Calculated properties

With r2SCAN+rVV10, we obtain for orthorhombic Cd11TcAs24 in No. 21 a density of 5.87 g cm⁻³, a formation energy ΔE_cp relative to the most competing phases of 85 meV/atom and a cohesive energy per atom of 2.69 eV/atom.

Calculations on amorphous La51Nb49 oxide with r2SCAN+rVV10 (remark: a learned potential made the glass) yield a density of 5.56 g cm⁻³.

With DFT (r2SCAN), we obtain for cubic Sn2La2O7 in No. 227 (under uniaxial strain of -1% in the [001] direction) a density of 6.775 g cm⁻³, an average distance from each atom to its closest neighbor of 2.144 Å, a shortest Sn–neighbor distance in the first coordination shell of 2.076 Å, a maximum distance from Sn to its first-shell neighbors of 2.084 Å and a mean lateral strain ε_lat of 0.306 %.

With DFT (r2SCAN), we obtain for triclinic Pt2BaO5 in No. 2 a density of 8.17 g cm⁻³, a formation energy ΔE_cp relative to the most competing phases of 19 meV/atom and a cohesive energy per atom of 4.75 eV/atom.

Calculations on orthorhombic In6Sc5La in No. 71 with DFT (r2SCAN) yield a density of 6.13 g cm⁻³.

Calculations on tetragonal Ba3O5C in No. 140 with DFT (r2SCAN) yield a density of 6.03 g cm⁻³, a formation energy ΔE_cp relative to the most competing phases of 57 meV/atom and a cohesive energy per atom of 5.63 eV/atom.

Calculations on Li2AcV2O6 in P4/mmm with DFT (r2SCAN) yield a density of 6.07 g cm⁻³, a formation energy ΔE_cp relative to the most competing phases of 88 meV/atom, a cohesive energy per atom of 5.81 eV/atom and a Fermi-level density of states of 0.29 per eV per atom.

Measurements on Sb2O3 (phase not stated) find a cohesive energy of 4.14 eV per atom (heats of formation). Measurements on Sb2O3 (valentinite, Pccn) find a density of 5.7 g/cm³. Calculations on orthorhombic Sb2O3 in No. 62 with DFT (r2SCAN) yield a density of 5.25 g cm⁻³, a formation energy ΔE_cp relative to the most competing phases of 14 meV/atom and a cohesive energy per atom of 4.11 eV/atom.